Computed values

We ran r2SCAN and PBEsol+U on CuAl2Cr3Se8 [R3m] (remark: signs depend on the cell's orientation) and found that its d15 is 1.7 pC/N, its d22 is 0.6 pC/N, its d31 is 0.7 pC/N and its d33 is -1.1 pC/N.
We ran DFT-r2SCAN on BaSr3Si2 [Pmc21] (remark: signs depend on the cell's orientation) and found that its d15 is 11.4 pC/N, its d24 is -4.2 pC/N, its d31 is 1.7 pC/N, its d32 is -7.3 pC/N and its d33 is 7.7 pC/N.
We ran r2SCAN and HSE06 on Sr2LaCu2GaO7 [Ima2] (remark: signs depend on the cell's orientation) and found that its d15 is 3.9 pC/N, its d24 is 0.6 pC/N, its d31 is 3.5 pC/N, its d32 is 0.2 pC/N and its d33 is -4.0 pC/N.
We ran DFT-r2SCAN on AgBiMo2O8 (silver bismuth molybdenum oxide) [#82] (remark: signs depend on the cell's orientation) and found that its d14 is -17.5 pC/N, its d15 is -2.2 pC/N, its d31 is 35.8 pC/N and its d36 is -19.3 pC/N.
We ran r2SCAN+rVV10 and r2SCAN on DyAgTe2 (dysprosium silver telluride) [#113] (remark: signs depend on the cell's orientation) and found that its d14 is -3.9 pC/N and its d36 is -15.4 pC/N.
We ran DFT-r2SCAN on BaSiB2Se6 [P1] (remark: signs depend on the cell's orientation) and found that its d11 is 2.4 pC/N, its d12 is -2.1 pC/N, its d13 is 0.3 pC/N, its d14 is -0.3 pC/N, its d15 is -0.6 pC/N and its d16 is 16.3 pC/N.
We ran DFT-r2SCAN on ZnNa2GeO4 [#7] (remark: signs depend on the cell's orientation) and found that its d11 is 16.9 pC/N, its d12 is 1.5 pC/N, its d13 is -14.5 pC/N, its d15 is 1.4 pC/N, its d24 is -1.1 pC/N and its d26 is -14.9 pC/N.
We ran DFT-r2SCAN on NaCaSiO4H [#4] (remark: signs depend on the cell's orientation) and found that its d34 is 0.7 pC/N and its d36 is 1.6 pC/N.
When HfTi2Pd4Sb4 (hafnium titanium palladium antimonide) [#121] is calculated with DFT-r2SCAN (remark: signs depend on the cell's orientation), the d14 is -1.8 pC/N and the d36 is -0.9 pC/N.
When Se2O2F2 [#5] is calculated with r2SCAN+rVV10 and r2SCAN (remark: signs depend on the cell's orientation), the d14 is -11.3 pC/N, the d16 is 57.5 pC/N, the d21 is 28.6 pC/N, the d22 is 29.6 pC/N, the d23 is -1.6 pC/N and the d25 is -23.6 pC/N.
When SnLi2TeO6 [#34] is calculated with DFT-r2SCAN (remark: signs depend on the cell's orientation), the d15 is 0.6 pC/N, the d24 is 7.6 pC/N, the d31 is -0.4 pC/N, the d32 is 2.2 pC/N and the d33 is -1.6 pC/N.